First-principles data

Formula	Symmetry	System	Functional	Remark	Calculated min. direct gap [eV]
LiGaSTe	I2_12_12_1, #24	-	DFT (r2SCAN)	-	2.600
Ba3PdAs4	Immm, #71	-	hybrid DFT (HSE06)	doubtful	0.392
MgGa2GeN4	I-42m, #121	-	DD-RSH-CAM	-	3.882
Li2Ta2SeS3	P3m1	-1.5% uniaxial strain along [1-100]	HISS	-	1.901
Mg3BiI3	Pm, #6	-	DFT-LDA	-	0.882
SrCF	C2/m, #12	(010) face, film 10.2 angstroms in thickness	DFT (r2SCAN)	-	3.730
LaFBr2	R3m	-	DD-RSH-CAM	-	6.463
Mg2ZnO3	Cc, #9	-	GW (G₀W₀@HSE06)	-	5.230